Computed values

crystal  space group  method  result
tetragonal intermetallic CrNi₄  I4/m  PBEsol  volume of the conventional unit cell 104.0 Å³; number of atoms in the cell 10; volume per atom 10.40 Å³
trigonal tantalum titanium nitride TaTiN₂  P321  SG4  volume of the conventional unit cell 128.9 Å³; number of atoms in the cell 12
trigonal Hg₂Mg₄SeTe₅  P3m1  WC  volume of the conventional unit cell 390.1 Å³; number of formula units Z 1
rhombohedral thallium sulfide Tl₂S  R3  rev-vdW-DF2  volume of the conventional unit cell (hexagonal axes) 2427 Å³; number of formula units Z 27
cubic intermetallic LiZrPtIn  F4̄3m  rSCAN  volume of the conventional unit cell (Z = 4) 275.5 Å³; volume per atom 17.22 Å³
tetragonal intermetallic MoNbAl₂  P4/mmm  PBEsol  volume of the conventional unit cell 62.68 Å³; number of atoms in the cell 4; volume per atom 15.67 Å³
BeSe  P42/mnm  PET-MAD-S 1.6 (machine-learned potential)  volume of the conventional unit cell (8 atoms) 143.9 Å³; volume per atom 17.99 Å³
monoclinic ordered Mg₂In₀.₅Ga₀.₅BiN₄  Pm  MACE-MPA-0 (machine-learned potential)  volume of the conventional unit cell (16 atoms) 235.8 Å³